DFT results

DFT (r2SCAN) run on BaS3O9 in P21, no. 4 finished: nearest neighbours (S–O) = 1.44 Å, nearest neighbours (Ba–O) = 2.68 Å
DFT (r2SCAN) run on Ca2Cs3F7 in I4/mmm, no. 139 finished: nearest neighbours (Ca–F) = 2.24 Å, nearest neighbours (Cs–F) = 2.97 Å
DFT (r2SCAN) run on Bi2(SO4)(TeO3)2 in C2/c finished: nearest neighbours (S–O) = 1.48 Å, nearest neighbours (Te–O) = 1.87 Å, nearest neighbours (Bi–O) = 2.22 Å
r²SCAN+rVV10 run on As2O3 in P21 finished: nearest neighbours (As–O) = 1.78 Å
r²SCAN+rVV10 run on AuCl5 in Cmcm finished: nearest neighbours (Cl–Cl) = 2.27 Å, nearest neighbours (Au–Cl) = 2.29 Å
DFT (r2SCAN) run on Al3VTi6 in P21/m, no. 11 finished: nearest neighbours (Ti–V) = 2.67 Å, nearest neighbours (Ti–Al) = 2.73 Å, nearest neighbours (Ti–Ti) = 2.78 Å
DFT (r2SCAN) run on Rh3Sr4LiH12 in Im-3m, no. 229 finished: nearest neighbours (Rh–H) = 1.75 Å, nearest neighbours (Li–H) = 2.04 Å, nearest neighbours (Sr–H) = 2.68 Å
DFT (r2SCAN) run on PtRhCaSi2 in I-4m2, no. 119 finished: nearest neighbours (Pt–Si) = 2.42 Å, nearest neighbours (Rh–Si) = 2.42 Å, nearest neighbours (Ca–Si) = 3.13 Å
DFT (r2SCAN) run on Bi7O6F9 in Aem2, no. 39 finished: nearest neighbours (Bi–O) = 2.13 Å, nearest neighbours (Bi–F) = 2.15 Å
DFT (r2SCAN) run on VMgB14 in Imma, no. 74 finished: nearest neighbours (B–B) = 1.71 Å, nearest neighbours (V–B) = 2.16 Å, nearest neighbours (Mg–B) = 2.39 Å
DFT (r2SCAN) run on SnPt3Rh in Cmcm, no. 63 finished: nearest neighbours (Pt–Sn) = 2.76 Å, nearest neighbours (Pt–Pt) = 2.79 Å, nearest neighbours (Rh–Pt) = 2.80 Å
DFT (r2SCAN) run on Ca6Si2O in Fm-3m, no. 225 finished: nearest neighbours (Ca–O) = 2.35 Å, nearest neighbours (Ca–Si) = 3.37 Å